Computed values

When Sr2RuInO6 in Fm-3m is calculated with WC (remark: not the ground state), the total magnetic moment per formula unit is 2.97 μB. When ScPt2In7 in I4/mmm is calculated with DFT-r2SCAN, the total magnetic moment per formula unit is 0.00 μB. When Sb4S3 in Pnma is calculated with DFT-r2SCAN, the total magnetic moment per formula unit is 0.00 μB. We ran r2SCAN+rVV10 on ZrO2 in Pca21 and found that its total magnetic moment per formula unit is 0.00 μB. We ran DFT-HSE06 on RuCoPbO6 in P312 and found that its total magnetic moment per formula unit is 1.28 μB. When PrZn3MnN4 in P2/m is calculated with DFT-r2SCAN (remark: 4f moments left out), the total magnetic moment per formula unit is 0.00 μB. When Au2HfO5 in P1 is calculated with DFT-r2SCAN, the total magnetic moment per formula unit is 0.00 μB. We ran DFT-r2SCAN on CoIrBe2 in Fm-3m and found that its total magnetic moment per formula unit is 0.00 μB. We ran DFT-r2SCAN on rutile-type TeO2 and found that its total magnetic moment per formula unit is 0.00 μB. We ran r2SCAN+D4 on N2TeS3 in Pnma and found that its total magnetic moment per formula unit is 0.00 μB. We ran DFT-r2SCAN on La3Ga3Al2O12 in Ia-3d and found that its total magnetic moment per formula unit is 0.00 μB. We ran optB88-vdW+U on NiGa2S4 in C2/m and found that its total magnetic moment per formula unit is 0.00 μB.